Simulation summary

Q: What does DFT (PBEsol) give for KMn2Br7 [Cmmm, #65] (remark: not the ground state)?
A: The conventional cell volume (20 atoms) is 606.4 Å³ and the volume per atom is 30.32 Å³.

Q: What does r2SCAN meta-GGA give for Cd3HgZn2Te6 [P3m1, #156]?
A: The conventional cell volume (Z = 1) is 396.0 Å³ and the volume per atom is 33.00 Å³.

Q: What does DFT (PBEsol) give for SrCaTa2O6 [I-42m, #121]?
A: The conventional cell volume is 252.5 Å³ and the number of formula units Z is 2.

Task: estimate the MS2 result for V6O13 [C2/m, #12].
Answer: conventional cell volume (Z = 2) 433.6 Å³ and volume per atom 11.41 Å³

Q: What does DFT (PBEsol) give for SrLaPSe [R3m, #160]?
A: The conventional cell volume (hexagonal axes, Z = 3) is 340.8 Å³.

Q: What does DFT (PBEsol) give for WNbAlC [P-3m1]?
A: The conventional cell volume (Z = 2) is 109.5 Å³.

Q: What does DFT (PBEsol) give for Ta4V5 [P-3m1, #164]?
A: The conventional cell volume (9 atoms) is 135.8 Å³.

Q: What does SG4 give for B10N8AsP [C222]?
A: The conventional cell volume is 277.6 Å³ and the number of formula units Z is 2.